Simulation summary

r²SCAN run on tetragonal InZn₄Ba₂Ge₃ (P4̄m2, #115) finished: real part of the relative permittivity at 633 nm = 6.5, ε″(633 nm) = 19
r²SCAN run on alpha-Ga₂O₃ (R3̄c, #167) finished: E_form = -2.1 eV per atom; vs observed: Ga2O3 (C2/m): formation enthalpy -1080 kJ/mol (298 K)
r2SCAN+rVV10 run on tetragonal MnMg₄Te₄Se (I4̄, #82) finished: magnetization M = 0.0 μB per atom
HSE06 with spin–orbit coupling run on cubic MgSrBaTeO₆ (F4̄3m, #216), holes finished: (PF/τ)_max (300 K) = 32 ×10¹⁰ W/(m K² s), (PF/τ)_max (600 K) = 57 ×10¹⁰ W/(m K² s), (PF/τ)_max (900 K) = 68 ×10¹⁰ W/(m K² s)
r²SCAN run on rhombohedral ScGaB₂O₆ (R3̄, #148) finished: incompressibility = 194 GPa
GGA-PBEsol run on tetragonal Ni₂MnP (P4/mmm, #123) (remark: doubtful: it relaxed to a cell whose proportions differ from the given one's by over 8%) finished: electronic density of states near the Fermi level (within about 0.4 eV) = 0.631 states/eV per atom, highest spin moment of any atom = 2.606 μ_B
r²SCAN run on BaSrCa3 (Cmcm) finished: magnitude of C_Q(Sr) = 16.6 MHz, highest Sr NQR frequency = 2.74 MHz
PBEsol, with HSE06's band energies run on HgCd2S3 (Cc) finished: μ_amb = 79 cm²/Vs
r²SCAN run on tetragonal Pt₅PdRh₄ (P4/mmm, #123) finished: R(450 nm) = 74 %, R(550 nm) = 77 %, R(633 nm) = 79 %, R(650 nm) = 79 %
HSEsol run on tetragonal Ni₂TaSi₂ (I4/mmm, #139) finished: lowest optical-branch frequency at the BZ center (negative for an imaginary mode) = 140.3 cm⁻¹
HSE06 with spin–orbit coupling run on rhombohedral GeP₂S₆ (R3, #146) finished: undoped Seebeck coefficient α at 900 K (scattering rate ∝ DOS) = -924 uV/K
r²SCAN run on Ca2B2O5 (P21/c) finished: shear modulus μ = 40.8 GPa, modulus of elasticity = 107 GPa, Poisson's ratio (μ) = 0.31, theoretical density = 2.83 g/cm3, bulk modulus under hydrostatic loading = 85.6 GPa, A^U = 1.2; vs observed: density 2.85 g/cm³